DFT results

| compound | space group | system | theory | remark | result |
|---|---|---|---|---|---|
| Mg₃BN₃ | P4/mmm, No. 123 | silicon dopant on a nitrogen site (6-fold site), site fraction 1/24 | DFT-LDA | doubtful | total magnetic moment per cell 0.081 μB; largest local magnetic moment (spin contribution) 0.027 μB |
| Bi₂SiO₅ | C2/c, No. 15 | electrons | r2SCAN + SOC | - | thermopower S with 1e+18 carriers/cm³ at 600 K -679 μV K⁻¹; thermopower S with 1e+19 carriers/cm³ at 600 K -481 μV K⁻¹; thermopower S with 1e+20 carriers/cm³ at 600 K -285 μV K⁻¹; thermopower S with 1e+21 carriers/cm³ at 600 K -99 μV K⁻¹ |
| Ra₂Cu₃O₄Cl₂ | I4/mmm, No. 139 | - | r²SCAN | - | formation energy -1.72 eV/atom |
| LaTcO₄Cl | C2/m, No. 12 | - | r²SCAN | - | electron density-of-states effective mass 2.8 m_0; conduction-band effective DOS at 300 K 1.2e+20 cm^-3; energy separation to the next conduction band of the same spin 0.21 eV; hole density-of-states effective mass 28 m_0; valence-band effective DOS at 300 K 3.7e+21 cm^-3; E(VB) − E(VB−1) in the spin channel of the valence-band maximum 0.00 eV |
| Nb-Rh compound Nb₃Rh | Pm3̄n, No. 223 | (111) biaxial strain, ε = -1% | GGA-PBEsol | - | min. optical phonon freq. at Γ (imag. as negative) 107.2 cm-1 |
| Sr-Ag-In compound SrAgIn | Pnma, No. 62 | - | r²SCAN | - | atomic volume 27.1 Å³/atom |
| SnSSe | Pbcm, No. 57 | - | PET-OMat-S+D3(BJ) (machine-learned potential) | - | atomic volume 30.2 Å³/atom |
| Pd5Si3 | C2/c | - | r²SCAN | - | width of the hyperbolic frequency range 0.00 eV; average interband dielectric loss factor ε″ over the 800–2500 nm band 36 |